Simulation summary

Within SevenNet-0 (machine-learned potential), LiMg2Co3O8 (space group R3m) is found to have a volume of the unit cell (hexagonal axes) of 418.8 Å³, a number of atoms in the cell of 42 and a volume per atom of 9.970 Å³. Within DFT (r2SCAN), delta-niobium nitride is found to have a conventional cell volume (8 atoms) of 85.84 Å³. Cs3Pt2Ge2Br (space group Pmmn) was studied in r2SCAN+rVV10, where its cell volume equals 566.9 Å³ and its number of formula units Z equals 2. Within r2SCAN+rVV10, Na3LuY2(P2S6)3 (space group P-1) is found to have a conventional cell volume (60 atoms) of 1312 Å³. Al4PtGe5 (space group P-1, No. 2) was studied in DFT (r2SCAN), where its volume of the unit cell equals 1631 Å³ and its number of atoms in the cell equals 80. Within EAM (force field), γ′-AlCu3 (remark: doubtful: it relaxed to a cell whose proportions differ from the given one's by over 8%) is found to have a volume of the conventional unit cell of 105.6 Å³ and a number of atoms in the cell of 8. Within DFT (r2SCAN), InCo (space group P6/mmm, No. 191) is found to have a unit cell volume (Z = 3) of 106.5 Å³. Within r2SCAN+U+rVV10, CrAg2Rb3Cl9 (space group P-3m1, No. 164) is found to have a cell volume V of 382.0 Å³ and a number of atoms in the cell of 15. Within HSEsol, PNO (space group I212121) is found to have a cell volume V of 149.1 Å³ and a number of atoms in the cell of 12. Within DFT (r2SCAN), Ba2ZrPbO6 (space group Fm-3m) is found to have a volume of the conventional unit cell (40 atoms) of 610.4 Å³ and a volume per atom of 15.26 Å³. Within r2SCANh, hexagonal barium zirconium selenide (space group P63/mmc, No. 194) is found to have a unit cell volume of 289.9 Å³, a number of formula units Z of 2 and a volume per atom of 28.99 Å³. Within SevenNet-l3i5 (machine-learned potential), Zn2Pt2Rh2NbTi (space group C222, No. 21) is found to have a cell volume V of 241.5 Å³, a number of formula units Z of 2 and a volume per atom of 15.09 Å³.